{"formula": "α-Al2S3", "sg": "P61", "xc": "DFT-r2SCAN", "cell volume (30 atoms) [Å³]": 657.0}
{"formula": "Ti-Ni-Al compound TiNiAl2", "sg": "Pmc2_1, orthorhombic", "xc": "DFT-PBEsol", "unit-cell volume (Z = 2) [Å³]": 112.3}
{"formula": "La2PtAs", "sg": "Cmcm", "xc": "r²SCAN+rVV10", "unit cell volume [Å³]": 435.0, "number of formula units Z": 4}
{"formula": "manganese tin arsenide (MnSnAs)", "sg": "Fddd, orthorhombic", "xc": "DFT-PBE", "cell volume V (Z = 16) [Å³]": 869.8}
{"formula": "titanium aluminum phosphide (Ti3AlP4)", "sg": "Pm, monoclinic", "xc": "r²SCAN+rVV10", "volume of the conventional unit cell (80 atoms) [Å³]": 1319}
{"formula": "WMoV4Ti2Si4", "sg": "Cm, monoclinic", "xc": "DFT-r2SCAN", "unit cell volume [Å³]": 333.1, "number of formula units Z": 2}
{"formula": "vacancy-ordered double perovskite SnCs2Cl6", "xc": "DFT-r2SCAN", "volume of the unit cell (36 atoms) [Å³]": 1144}
{"formula": "CuGePSe", "sg": "R3m, rhombohedral", "xc": "DFT-r2SCAN", "conventional cell volume (hexagonal axes, Z = 3) [Å³]": 244.1, "volume per atom [Å³]": 20.34}